Calculated properties

[PET-OMat-S (machine-learned potential)] LaMgSi [I41md]: unit cell volume = 305.3 Å³, number of atoms in the cell = 12
[MACE-MPA-0 (machine-learned potential)] Ti2Pd [Fmmm]: cell volume V (Z = 4) = 191.9 Å³
[TM] Mn2Rh3Bi [P-3m1]: unit cell volume = 92.63 Å³, number of formula units Z = 1, volume per atom = 15.44 Å³
[LDA] CdZnSSe [P3m1]: unit cell volume = 91.51 Å³, number of atoms in the cell = 4